First-principles data

| Crystal | Symmetry | Theory | Unit cell volume (hexagonal axes) [Å³] | Number of atoms in the cell |
|---|---|---|---|---|
| CdZn4S5 | R3m | GGA-PBEsol | 608.1 | 30 |